Simulation summary

r2SCAN+D3(BJ) gives ordered WS0.5Se1.5 (space group P2_1/m, monoclinic) a unit cell volume of 239.3 Å³ and a number of atoms in the cell of 12.
DFT-PBE predicts that HfZrO4 (space group I41/a) has a unit cell volume of 273.5 Å³ and a number of atoms in the cell of 24.
DFT-r2SCAN predicts that TaUN3 (space group Cmcm, orthorhombic) has a unit cell volume (20 atoms) of 240.6 Å³.
mBEEF gives tetragonal zircon VBiO4 a volume of the unit cell (Z = 4) of 346.6 Å³.
SevenNet-0 (machine-learned potential) predicts that LaHS2 (space group P2_1/m, monoclinic) has a unit cell volume (8 atoms) of 177.8 Å³ and a volume per atom of 22.22 Å³.
DFT-PBE predicts that MnLaSi2 (space group Cmcm, orthorhombic) has a cell volume (16 atoms) of 296.8 Å³.
DFT-PBEsol predicts that half-Heusler PdYbSb has a cell volume V (Z = 4) of 276.4 Å³ and a volume per atom of 23.03 Å³.
PBE0 gives MgB2O4 (space group P2_1/c, monoclinic) a conventional cell volume (14 atoms) of 131.0 Å³.
optB88-vdW gives tetragonal HfO2 a cell volume V of 66.39 Å³ and a number of formula units Z of 2.
DFT-PBEsol gives InAlIr2O8 (space group P-1, triclinic) a cell volume of 129.6 Å³, a number of formula units Z of 1 and a volume per atom of 10.80 Å³.
DFT-PBEsol predicts that Ni6FeMn (space group Fm-3m, cubic) has a volume of the conventional unit cell (32 atoms) of 343.1 Å³ and a volume per atom of 10.72 Å³.
optPBE-vdW predicts that ordered Cd0.5Zn0.5In2O4 (space group R3m, rhombohedral) has a volume of the conventional unit cell (hexagonal axes) of 584.2 Å³ and a number of atoms in the cell of 42.